Calculated properties

Compound & Symmetry & Theory & Result \\
\hline
Ca2Ir4Ga3Sn & P-4m2 & r2SCAN & DOS at the Fermi level (SOC included) 0.41 per eV per atom \\
Pd$_4$Cu$_5$Au & P4/mmm, #123 & r2SCAN & number of electrons in occupied 4d states per Pd atom 9.5; barycentre of the filled part of the Pd 4d band referenced to the Fermi energy -2.51 eV; number of electrons in occupied 3d states per Cu atom 9.8; barycentre of the filled part of the Cu 3d band referenced to the Fermi energy -2.10 eV; number of electrons in occupied 5d states per Au atom 9.8; barycentre of the filled part of the Au 5d band referenced to the Fermi energy -4.73 eV \\